First-principles data

Ca2MnPt3Si4 in P-4m2, tetragonal by r2SCAN => volume of the unit cell (10 atoms) 173.4 Å³
BaPd2Ga in R-3m, rhombohedral by HSE06 => volume of the unit cell (hexagonal axes) 286.2 Å³, number of formula units Z 3
AgAlSeS in Cc, monoclinic by rev-vdW-DF2 => volume of the unit cell 368.2 Å³, number of atoms in the cell 16, volume per atom 23.01 Å³
Mg20Zr9WO40 in C2/m, monoclinic by r2SCAN => volume of the unit cell 1793 Å³, number of atoms in the cell 140
Hf4AlC2Te in P-6m2, hexagonal by AM05 => volume of the unit cell 132.6 Å³, number of formula units Z 1
Pt2GaSi in Pmmn by r2SCAN => volume of the unit cell 130.6 Å³, number of atoms in the cell 8
BaLa2ZnS5 in I4/mcm, tetragonal by r2SCAN => volume of the unit cell 877.0 Å³, number of atoms in the cell 36
AlGa2PAs2 in C2/m by GFN1-xTB (tight binding) => volume of the unit cell 219.5 Å³, number of atoms in the cell 12, volume per atom 18.29 Å³
FeBON in Pmc21, orthorhombic by r2SCAN => volume of the unit cell 64.32 Å³, number of atoms in the cell 8, volume per atom 8.040 Å³
ZrVCo in Pnma, orthorhombic by PBEsol => volume of the unit cell 180.8 Å³, number of atoms in the cell 12
Mg3(BO3)(CO3)(OH) in C2, monoclinic by HSE06 => volume of the unit cell (52 atoms) 488.3 Å³
Y4ZnC2S in P-6m2, hexagonal by r2SCAN => volume of the unit cell (8 atoms) 162.0 Å³, volume per atom 20.25 Å³
scheelite-type calcium tungsten oxide by r2SCAN+rVV10 => volume of the unit cell (Z = 4) 306.5 Å³
MnCo4In in P63mc, hexagonal by PBE => volume of the unit cell 155.6 Å³, number of formula units Z 2, volume per atom 12.97 Å³
Cs4Pb3GeBr12 in Im-3m, cubic by r2SCAN => volume of the unit cell 1595 Å³, number of formula units Z 2
Nd(OH)3·H2O in P21/m, monoclinic by r2SCAN => volume of the unit cell 182.8 Å³, number of formula units Z 2
Rb2CdGe in Cmcm, orthorhombic by SevenNet-l3i5 (machine-learned potential) => volume of the unit cell (Z = 4) 630.1 Å³
ordered Ba0.8Ca0.2F2 in I4/m, tetragonal by PBEsol => volume of the unit cell (30 atoms) 539.5 Å³
MnAs2O6 in P-31m, trigonal by PBE => volume of the unit cell (9 atoms) 97.89 Å³, volume per atom 10.88 Å³
Hg2CdZnO4 in I-42m by PBEsol => volume of the unit cell 248.0 Å³, number of formula units Z 2
Ag2B2SeS3 in C2 by r2SCAN => volume of the unit cell (16 atoms) 268.6 Å³
TiNi2Al in Fm-3m by PBEsol => volume of the unit cell (Z = 4) 197.9 Å³
LiAgC2 in P-6m2, hexagonal by HSE12 => volume of the unit cell 67.51 Å³, number of atoms in the cell 4
LiTl3Ga3Bi in P4mm, tetragonal by WC => volume of the unit cell 192.0 Å³, number of formula units Z 1
Bi4S2TeSeCl4 in Cm, monoclinic by HSE06+D3 => volume of the unit cell 732.8 Å³, number of atoms in the cell 24
CaLaCrTiO6 in P21, monoclinic by r2SCAN+U => volume of the unit cell 230.6 Å³, number of formula units Z 2
Heusler Pd2HfGa by PBE0 => volume of the unit cell 260.3 Å³, number of formula units Z 4
HgZn15Nb8N24 in P1 by r2SCANh => volume of the unit cell 609.6 Å³, number of formula units Z 1, volume per atom 12.70 Å³
Mg2Ni3P in R-3m, rhombohedral by r2SCAN => volume of the unit cell (hexagonal axes) 226.9 Å³, number of formula units Z 3
thiospinel CoNi2S4 in Fd-3m, cubic by PBE => volume of the unit cell 829.7 Å³, number of atoms in the cell 56
Ca3MgSe4 in Pm-3m by PBEsol => volume of the unit cell 193.9 Å³, number of atoms in the cell 8, volume per atom 24.23 Å³
zinc silicon nitride in R-3m, rhombohedral by LDA => volume of the unit cell (hexagonal axes, Z = 3) 100.3 Å³, volume per atom 8.362 Å³